Calculated properties

vdW-DF3-opt1 predicts that Al$_{4}$Ca$_{2}$Ga$_{3}$Ni in P$\bar{4}$m2 has a unit cell volume of 185.9 Å³ and a number of formula units Z of 1. PBEsol predicts that WZnSi2 in I-4m2 has a unit cell volume (8 atoms) of 110.1 Å³.